DFT results

Crystal  Space group  Theory  R(450 nm) [%]  R(550 nm) [%]  R(633 nm) [%]  R(650 nm) [%]
La2RhPd  Amm2  DFT (r2SCAN)  50  55  55  55